DFT results

LDA run on HfSrS3 (#140) finished: conventional cell volume (20 atoms) = 443.3 Å³
PBEsol run on AlNiRuHf (#216) finished: conventional cell volume (Z = 4) = 230.3 Å³
EAM (force field) run on NiPtCoAl (#47) finished: conventional cell volume (Z = 1) = 51.95 Å³, volume per atom = 12.99 Å³
PBEsol run on Al4MgCa (#216) finished: conventional cell volume = 475.8 Å³, number of atoms in the cell = 24, volume per atom = 19.83 Å³
PBE+D3(BJ) run on CdSnS2 (R3m) finished: conventional cell volume (hexagonal axes, 12 atoms) = 322.4 Å³
PBEsol run on BaCa2Te3 (#164) finished: conventional cell volume = 207.9 Å³, number of atoms in the cell = 6
r2SCAN+U run on Fe3TiP6O24 (#146) finished: conventional cell volume (hexagonal axes, 102 atoms) = 1411 Å³, volume per atom = 13.83 Å³
r²SCAN run on ZrTi2N4 (Cmcm) finished: conventional cell volume = 290.4 Å³, number of formula units Z = 4, volume per atom = 10.37 Å³